SnGe3S2Se2 (Pm), +0.8% biaxial strain in the (001) plane | HSE06@PBE | calculated bandgap energy 1.3 eV
Cd2HgSeTe2 (I-4m2) | Stillinger-Weber (force field) | V/N 32 Å^3/atom
Mg2PdIn2 (I4mm) | r²SCAN+rVV10 | ρ_calc 6.42 g/cc | cohesive energy of the solid 3.01 eV atom⁻¹ | DOS(EF) 0.354 per eV per atom
NaAlSe2 (I-4), spin polarization neglected | r²SCAN+rVV10 | ρ_calc 3.23 g/cc | cohesive energy of the solid 3.68 eV atom⁻¹
K2Hg5Se6 (P1) | a fit to the RPA's screening (on r²SCAN's bands) | range-separation parameter of the model dielectric function 1.18 Å⁻¹
Cs2Ag3Br7 (Pm) | r²SCAN+rVV10 | magnetization M 0.0 μB/atom
AgAu3 (P-3m1) | AM05 | V/N 17 Å^3/atom
β-Sn (I41/amd), +4.5% biaxial strain in the (001) plane, other dimensions held | DFT (PBEsol) | calculated bandgap energy 0.0 eV [experiment: unstrained Sn (I41/amd): band gap 0 eV (a metal, no gap)]